Computed values

| Crystal | Space group | Functional | Result |
|---|---|---|---|
| Zr12In3Sb | Pmmm | DFT-r2SCAN | convex hull distance ΔE$_{hull}$ 38 meV/atom; cohesive energy E$_c$ 5.21 eV/atom; DOS at E$_F$ 0.96 per eV per atom; bare electronic specific heat coefficient γ 36.3 mJ/(mol K²); crystal density 7.22 g/cm³; heat of formation with spin-orbit effects included -0.331 eV/atom |
| Nb$_6$RhPd | Pm-3 | DFT-r2SCAN | convex hull distance ΔE$_{hull}$ 14 meV/atom; cohesive energy E$_c$ 6.26 eV/atom; DOS at E$_F$ 0.82 per eV per atom; bare electronic specific heat coefficient γ 15.44 mJ/(mol K²); crystal density 9.27 g/cm³ |